Calculated properties

Crystal & Symmetry & Case & Theory & Result \\
\hline
MgNi$_2$Al & Fm$\bar{3}$m, No. 225 & - & SG4 & frequency of the lowest Γ-point optical mode (negative values denote imaginary frequencies) 163.8 1/cm \\
Na2Li2CaP2 & R-3m & on the lattice of Na2Li2SrP2 & DFT-HSE06 & frequency of the lowest Γ-point optical mode (negative values denote imaginary frequencies) 120.9 1/cm \\
MgGa$_2$SnN$_4$ & I$\bar{4}$2m, No. 121 & - & HSE12s & frequency of the lowest Γ-point optical mode (negative values denote imaginary frequencies) 186.8 1/cm \\
AlSiCN & P3m1, No. 156 & +1.2% biaxial strain in the (0001) plane & DFT-PBEsol & frequency of the lowest Γ-point optical mode (negative values denote imaginary frequencies) 244.4 1/cm; average high-frequency dielectric constant 5.874; zero-frequency electronic refractive index (directional average) 2.424; optical birefringence (extraordinary minus ordinary) -0.008 \\
AlTe & P$\bar{3}$m1, No. 164 & - & r2SCAN+D3(BJ) & frequency of the lowest Γ-point optical mode (negative values denote imaginary frequencies) 50.82 1/cm \\
GeSi7C2 & R3m & -3% biaxial strain in the (0001) plane, other dimensions held & PET-MAD-S 1.6 (machine-learned potential) & frequency of the lowest Γ-point optical mode (negative values denote imaginary frequencies) 77.10 1/cm \\
In$_5$AlN$_3$P$_3$ & P3m1, No. 156 & +1.8% shear strain between [0001] and [1-100] & DFT-r2SCAN & frequency of the lowest Γ-point optical mode (negative values denote imaginary frequencies) 35.57 1/cm \\
YAsO$_3$ & R3m, No. 160 & - & DFT-PBEsol & frequency of the lowest Γ-point optical mode (negative values denote imaginary frequencies) 131.0 1/cm; average high-frequency dielectric constant 3.491; zero-frequency electronic refractive index (directional average) 1.869; optical birefringence (extraordinary minus ordinary) -0.090 \\
Li$_2$GeSe$_3$ & Imm2, No. 44 & - & PET-OMAD-S (machine-learned potential) & frequency of the lowest Γ-point optical mode (negative values denote imaginary frequencies) 49.48 1/cm \\
Ag2CdI4 & I-42m & +2.4% biaxial strain in the (100) plane & PET-OMat-S (machine-learned potential) & frequency of the lowest Γ-point optical mode (negative values denote imaginary frequencies) 28.79 1/cm \\
Ir$_5$Ru$_3$ & P4/mmm, No. 123 & - & DFT-HSE06 & frequency of the lowest Γ-point optical mode (negative values denote imaginary frequencies) 79.40 1/cm \\
ordered CaMg$_{0.5}$Hg$_{0.5}$P$_2$ & I$\bar{4}$m2, No. 119 & - & MACE-MPA-0 (machine-learned potential) & frequency of the lowest Γ-point optical mode (negative values denote imaginary frequencies) -351.9 1/cm \\
LiAgPtSn & F$\bar{4}$3m, No. 216 & - & PET-OMAD-S (machine-learned potential) & frequency of the lowest Γ-point optical mode (negative values denote imaginary frequencies) 126.9 1/cm \\
AgSO$_4$ & P$\bar{1}$, No. 2 & +3% biaxial strain in the (010) plane, other dimensions held & PET-OMAD-S (machine-learned potential) & frequency of the lowest Γ-point optical mode (negative values denote imaginary frequencies) 60.04 1/cm \\
In2SnGeGa2S6 & Amm2 & - & PET-OMat-S (machine-learned potential) & frequency of the lowest Γ-point optical mode (negative values denote imaginary frequencies) -114.3 1/cm \\
ordered In$_{0.5}$Al$_{0.5}$BN$_2$ & I$\bar{4}$2m, No. 121 & - & DFT-r2SCAN & frequency of the lowest Γ-point optical mode (negative values denote imaginary frequencies) 251.4 1/cm; average high-frequency dielectric constant 5.428; zero-frequency electronic refractive index (directional average) 2.330; optical birefringence (extraordinary minus ordinary) 0.064 \\
Sc2Ni2Sn & Immm & - & DFT-PBEsol & frequency of the lowest Γ-point optical mode (negative values denote imaginary frequencies) 90.07 1/cm \\
LaAgTe & P4/nmm, No. 129 & +1.5% uniaxial strain along [100], other dimensions held & DFT-r2SCAN & frequency of the lowest Γ-point optical mode (negative values denote imaginary frequencies) 31.55 1/cm \\
VO$_2$(R) & - & at 10 GPa & DFT (LDA) & frequency of the lowest Γ-point optical mode (negative values denote imaginary frequencies) -169.1 1/cm \\
TiAs$_2$S$_6$ & R3, No. 146 & +0.75% biaxial strain in the (0001) plane & rVV10 & frequency of the lowest Γ-point optical mode (negative values denote imaginary frequencies) 85.70 1/cm \\
As2BiCsZn4 & P4/mmm & +1% uniaxial strain along [001] & HISS & frequency of the lowest Γ-point optical mode (negative values denote imaginary frequencies) -26.41 1/cm \\
wurtzite InN & P63mc & - & GFN1-xTB (tight binding) & frequency of the lowest Γ-point optical mode (negative values denote imaginary frequencies) 67.90 1/cm \\
RbC2O2 & C2/m & on the lattice of CsC2O2 & DFT-PBEsol & frequency of the lowest Γ-point optical mode (negative values denote imaginary frequencies) 46.68 1/cm; average high-frequency dielectric constant 2.479; zero-frequency electronic refractive index (directional average) 1.575 \\
NiPdAg$_2$O$_4$ & P2/m, No. 10 & -1% biaxial strain in the (001) plane & DFT-r2SCAN & frequency of the lowest Γ-point optical mode (negative values denote imaginary frequencies) 27.57 1/cm \\
ZrRh3B & Pm-3m & - & DFT-PBEsol & frequency of the lowest Γ-point optical mode (negative values denote imaginary frequencies) 125.4 1/cm \\
Zn$_3$In$_2$O$_6$ & R3m, No. 160 & +1.5% biaxial strain in the (0001) plane & DFT-HSE06 & frequency of the lowest Γ-point optical mode (negative values denote imaginary frequencies) 57.51 1/cm \\
Heusler TiNi2Ga & Fm-3m & - & PET-OMat-S (machine-learned potential) & frequency of the lowest Γ-point optical mode (negative values denote imaginary frequencies) 111.7 1/cm \\
KBrCl$_2$ & R$\bar{3}$m, No. 166 & - & DFT-PBEsol & frequency of the lowest Γ-point optical mode (negative values denote imaginary frequencies) 55.58 1/cm; average high-frequency dielectric constant 3.435; zero-frequency electronic refractive index (directional average) 1.853; optical birefringence (extraordinary minus ordinary) 0.619 \\
MoP & P$\bar{6}$m2, No. 187 & - & vdW-DF-cx & frequency of the lowest Γ-point optical mode (negative values denote imaginary frequencies) 409.9 1/cm \\
ordered PbSbO$_2$Br$_{0.5}$Cl$_{0.5}$ & Amm2, No. 38 & -1.6% uniaxial strain along [001] & DFT-PBEsol & frequency of the lowest Γ-point optical mode (negative values denote imaginary frequencies) 59.94 1/cm; average high-frequency dielectric constant 6.286; zero-frequency electronic refractive index (directional average) 2.507 \\
YTeBr & Pmmn, No. 59 & - & rVV10 & frequency of the lowest Γ-point optical mode (negative values denote imaginary frequencies) 46.52 1/cm \\
SiC & Imm2, No. 44 & at 4 GPa & GFN1-xTB (tight binding) & frequency of the lowest Γ-point optical mode (negative values denote imaginary frequencies) 292.4 1/cm \\